Calculated properties

tetragonal PuNaCs₂Cl₆ (I4/m) / r²SCAN+rVV10 / net magnetic moment 5.0 μB/formula unit
trigonal MgNa₂S₂ (P3m1) / r²SCAN+rVV10 / net moment per formula unit 0.00 μB
rhombohedral Ni₂SbSe₃ (R-3m) / r²SCAN+rVV10 / net moment per formula unit 0.00 μB
triclinic NbEuNdBaO₆ (P-1) / r2SCAN (remark: 4f moments left out; the magnetic order is undecided) / magnetic moment 0.00 μB per formula unit
monoclinic FeLiSi (P2₁/m) / r²SCAN+rVV10 / total magnetic moment 0.00 μB/formula unit
rhombohedral BiLi₃Br₆ (R3) / r2SCAN / net magnetic moment 0.00 μB per formula unit
orthorhombic Fe₃MnGe₈ (C222) / PBEsol (remark: another spin order may be lower) / net moment per formula unit 4.20 μB
tetragonal Ni₆PtCo (P4/mmm) / WC (remark: another spin order may be lower) / net magnetic moment 6.18 μB/formula unit